Simulation summary

DFT-LDA gives Sb2Se3 (C2/m, monoclinic) a unit cell volume of 512.1 Å³, a number of atoms in the cell of 20 and a volume per atom of 25.61 Å³.

GGA-PBEsol gives Ca6CuPd2Au3 (Cmmm) a unit cell volume of 525.7 Å³ and a number of formula units Z of 2.

GGA-PBE predicts that PbSi2Ge3 (P3m1, trigonal) has a unit cell volume (6 atoms) of 152.1 Å³.

SevenNet-0 (machine-learned potential) predicts that HfSr3F10 (Pmmm, orthorhombic) has a unit cell volume (14 atoms) of 194.4 Å³ and a volume per atom of 13.89 Å³.

r2SCAN meta-GGA predicts that CaNbIr2Zn (F222) has a unit cell volume (Z = 4) of 381.2 Å³.

DFT-LDA predicts that InPS4 (I-4, tetragonal) has a unit cell volume (Z = 2) of 271.0 Å³.

PET-OMat-S (machine-learned potential) gives Sn3Co7Pd2 (P3m1, trigonal) a unit cell volume (Z = 1) of 168.3 Å³.

PET-OMat-S (machine-learned potential) gives ordered Cd0.25Zn0.75S (I-42m, tetragonal) a unit cell volume of 345.0 Å³, a number of atoms in the cell of 16 and a volume per atom of 21.56 Å³.

r²SCAN+rVV10 predicts that WSe5 (P-3, trigonal) has a unit cell volume (48 atoms) of 1173 Å³.

r2SCAN meta-GGA gives Ag2Y5 (C2/c, monoclinic) a unit cell volume of 806.1 Å³ and a number of atoms in the cell of 28.

PET-OMat-S+D3(BJ) (machine-learned potential) predicts that Ga3InN4 (P3m1, trigonal) has a unit cell volume of 100.2 Å³, a number of formula units Z of 1 and a volume per atom of 12.53 Å³.

r²SCAN+D3(BJ)-ATM gives Ga2Au2ScY (C2/m, monoclinic) a unit cell volume (Z = 2) of 232.0 Å³.

r2SCAN meta-GGA predicts that Sr3Ga2N4 (Pnna) has a unit cell volume of 581.4 Å³, a number of atoms in the cell of 36 and a volume per atom of 16.15 Å³.

SevenNet-l3i5 (machine-learned potential) predicts that CuAu-ordered In0.5Ga0.5Sb (P-4m2, tetragonal) has a unit cell volume (4 atoms) of 132.4 Å³.

r2SCAN meta-GGA predicts that CaCu3Ge4O12 (Im-3) has a unit cell volume of 376.0 Å³ and a number of formula units Z of 2.

r²SCAN+rVV10 predicts that Ca2BCF3 (P4/nbm) has a unit cell volume of 683.8 Å³ and a number of formula units Z of 8.

HSEsol gives BeCs2As2 (C2/c, monoclinic) a unit cell volume (20 atoms) of 631.8 Å³.

PET-OMat-S (machine-learned potential) gives L12 FePt3 (Pm-3m, cubic) (remark: not the ground state) a unit cell volume (4 atoms) of 59.62 Å³.

GGA-PBEsol gives PtGe2 (I4/mmm) a unit cell volume of 100.7 Å³ and a number of formula units Z of 2.

GGA-PBEsol predicts that Fe6Ge2P (P-62m, hexagonal) has a unit cell volume of 104.2 Å³ and a number of formula units Z of 1.

DFT-LDA gives AlAgPtMo (F-43m, cubic) a unit cell volume (16 atoms) of 240.1 Å³.

optB88-vdW gives AuSrAs (P6_3/mmc, hexagonal) a unit cell volume of 152.3 Å³ and a number of atoms in the cell of 6.

GGA-PBEsol predicts that Al3AgCo2 (P4/mmm, tetragonal) has a unit cell volume (6 atoms) of 76.88 Å³.

HSE06 hybrid DFT predicts that LaAgO2 (P6_3/mmc, hexagonal) has a unit cell volume (8 atoms) of 129.7 Å³.